DFT results

| formula | symmetry | system | theory | result |
|---|---|---|---|---|
| Cu2LaLuO2S2 | P4mm | - | SevenNet-0 (machine-learned potential) | mean atomic volume 15.8 Å³ per atom |
| Au2Si2Th | I4/mmm | (101) facet, terminated by a half layer of Th over Au | r2SCAN meta-GGA | outward shift δz of outer Th atoms with respect to mid-slab -0.42 Å |
| O7PaRbV2 | P4/mmm | - | r2SCAN shifted to the HSE06 gap | theoretical absorption onset energy minus bandgap 0.32 eV; direct absorption onset at α = 10 μm⁻¹ 2.63 eV; direct optical absorption coefficient α at λ = 589 nm 0.00 per μm; theoretical maximum power conversion efficiency of a 0.5 μm thick solar cell from direct absorption 12.3 % |
| D022 Al3Ta | - | sheared by +1.5% between the [100] and [001] axes | r2SCAN meta-GGA | wavenumber of the lowest-lying optical phonon at the Brillouin zone centre (negative if imaginary) 164.8 cm⁻¹ |